Computed values

Compound & Symmetry & Case & Functional & Remark & Result \\
\hline
TiNbGe & Pmmn & on the lattice of TiMoGe & PBEsol & - & mean distance to the nearest neighbour 2.554 Å; mean distance from the Nb site to its 10 nearest neighbours 2.711 Å \\
MgAgIn2 & I4/mmm, tetragonal & - & r²SCAN & - & mean Bader basin volume (Mg) 7.2 Å³; mean Bader basin volume (Ag) 24.0 Å³; mean Bader basin volume (In) 27.5 Å³ \\
MgPtCu2 & P4/mmm, tetragonal & - & r²SCAN & - & theoretical band gap 0.00 eV \\
Ca2TiSnSi2O10 & P-1, triclinic & - & r²SCAN & - & elastic constant (C11) 227 GPa; elastic constant (C12) 93.1 GPa; elastic constant (C13) 93.1 GPa; elastic constant (C22) 247 GPa; elastic constant (C23) 76.3 GPa; elastic constant (C33) 224 GPa \\
Na3Ni2FeO6 & C2/m & - & r2SCAN+U & - & mean electron effective mass 3.50 electron masses \\
CoSb2O3Br2 & P-1, triclinic & - & r2SCAN+U+rVV10 & - & theoretical band gap 2.91 eV \\
CuMo0.5W0.5O4 & P-1, triclinic & random substitutional alloy & r²SCAN & - & mean sizes of spin moments in atomic spheres (Cu) 0.67 μB; mean sizes of spin moments in atomic spheres (O) 0.05 μB \\
Ti2NbGa2 & P4/mbm, tetragonal & - & HSEsol & - & volume 15.8 Å³ per atom \\
Ti2Ni2InSb & I-42d & at 300 K & r²SCAN & - & median free path (heat carriers) 99 nm; median speed (heat carriers) 2.9 km/s; median lifetime (heat carriers) 31 ps \\
AcVAsO6 & P312, trigonal & - & HSE06 & - & theoretical least direct gap 3.14 eV; theoretical band gap with spin-orbit coupling 3.07 eV \\
C12H15N7O2 & P2_1/m, monoclinic & - & r2SCAN+rVV10 & - & electrons per atom (filled shells, C 2p) 2.5; band centre from the valence band top (filled shells, C 2p) -5.82 eV; electrons per atom (filled shells, H 1s) 0.6; band centre from the valence band top (filled shells, H 1s) -6.08 eV; electrons per atom (filled shells, O 2p) 4.7; band centre from the valence band top (filled shells, O 2p) -3.46 eV \\
AcV3(BO3)4 & R3, rhombohedral & - & r2SCAN+U & - & site moments (V) 1.52 μB \\
LiSrIrH6 & F-43m & - & HSE06+BSE & - & refractive index at 589 nm with excitons 2.168 \\
γ-titanium monoaluminide & P4/mmm, tetragonal & uniaxial [001] strain of -3%, laterally clamped & BEEF-vdW & - & lowest optical phonon at the zone centre (negative if imaginary) 284.7 cm⁻¹ \\
FePt3Co8 & P2/m & - & PBEsol & - & density 13.06 g/cm³; mean distance to the nearest neighbour 2.540 Å; lattice constant a 5.113 Å; lattice constant b 3.613 Å; lattice constant c 8.065 Å; β of the conventional cell 108.3 ° \\
Ni3Rh & C2/m & - & r²SCAN & - & net magnetic moment 0.80 μB per atom \\
LaNb7O19 & P321 & - & r²SCAN & signs depend on the cell's orientation & electrons' part of the Pockels coefficient (r11) -0.13 pm/V; electrons' part of the Pockels coefficient (r41) 0.00 pm/V \\
Pnma Sb2Se3(100) on F-43m CuI(100) & - & - & r2SCAN+rVV10 with HSE06 band edges & - & valence offset (film less substrate) -0.55 eV; conduction offset (film less substrate) -1.77 eV \\
AgGa3Te5 & R3, rhombohedral & - & HSE06 & - & theoretical band gap 1.56 eV \\
K2ThI2Br4 & I4/mmm & - & r²SCAN & - & r2SCAN gap without the coupling 4.01 eV \\
ZnPtTeO6 & P4_2nm, tetragonal & - & r²SCAN & - & mean on site force constant (Zn) 175 N/m; mean on site force constant (Pt) 657 N/m; mean on site force constant (Te) 612 N/m; mean on site force constant (O) 249 N/m \\
Ba4PtTi2O10 & Cmce & K on Ba's site, site 8f at 0 0.23 0.1 & HSE06 & further charges may be stable & transition level above valence band (0/-1) 0.52 eV; transition level below conduction band (0/-1) 3.19 eV \\
Ta2VTe6 & C2/m, monoclinic & - & r2SCAN+rVV10 & - & log moment slope with log volume 0.36; hydrostatic bulk modulus 27.5 GPa \\
Hf3Zr4VN8 & R-3m, rhombohedral & neutral vanadium on the zirconium site (site 2 of 2), 32 atoms per supercell & PBEsol+DMFT & - & largest lasting moment of a d shell in the paramagnet 2.387 μB; largest instantaneous moment of a d shell 2.666 μB \\